Simulation summary

Q: What does r2SCAN+U give for the (100) VBa2O4 surface (I4/mmm, tetragonal) (VBa2O4-terminated, with VBa2O4 beneath, from the bulk band edges)?
A: The surface electron affinity is 1.9 eV.